Within BEEF-vdW, Ba2Nb5O9 (P4/mmm, No. 123) (compare: mixture) is found to have an energy of formation ΔEf at the BEEF-vdW level of -2.571 eV atom⁻¹, a BEEF-vdW ensemble spread in E_form of 0.267 eV atom⁻¹, an ensemble error estimate for the energy with respect to the mixture of competing phases of 3 meV atom⁻¹ and an ensemble probability of stability against decomposition into its competing phases of 100 %.
Within BEEF-vdW, SrCa7Pd2 (Fm-3m, No. 225) (compare: unasked) is found to have an energy of formation ΔEf at the BEEF-vdW level of -0.314 eV atom⁻¹ and a BEEF-vdW ensemble spread in E_form of 0.113 eV atom⁻¹.